Simulation summary

| Compound | Space group | Theory | Remark | Result |
|---|---|---|---|---|
| sodium lithium vanadium oxide (NaLiV4O10) | Pm | PBE+U | another spin order may be lower | total spin moment 2.00 μB/formula unit |
| MnFe4Ni15 intermetallic | P4/mmm | r2SCAN meta-GGA | - | magnetic moment 26.83 μB/formula unit |
| MoAu6Zn intermetallic | P4/mmm | HSE06 hybrid DFT | another spin order may be lower | total magnetic moment 3.90 μB per formula unit |
| tantalum niobium carbide (TaNbC2) | R-3m | DFT (PBE) | - | net magnetic moment per formula unit 0.00 μB |
| calcium lead telluride (Ca2PbTe3) | I4/mmm | r2SCAN+rVV10 | - | net magnetic moment per formula unit 0.00 μB |
| Cs2RbMoBr6 | Fm-3m | r2SCAN+U+rVV10 | - | total magnetic moment 0.00 μB per formula unit |
| silver tungsten fluoride (AgWF8) | P21/m | r2SCAN+U | - | net moment per formula unit 0.00 μB |
| nickel chromium sulfide (NiCr2S4) | C2/m | r2SCAN meta-GGA | the magnetic order is undecided | total spin moment 0.00 μB per formula unit |
| CeNiPd6 intermetallic | Fm-3m | r2SCAN meta-GGA | - | net moment per formula unit 0.00 μB |
| FeCoNi2 intermetallic | I-4m2 | AM05 | another spin order may be lower | net magnetic moment 5.54 μB per formula unit |
| L21 Rh2MnGe | - | B3LYP | - | net magnetic moment 5.06 μB per formula unit |
| radium aluminum nitride (Ra3Al2N4) | Pnna | DFT (PBEsol) | - | magnetic moment 0.00 μB per formula unit |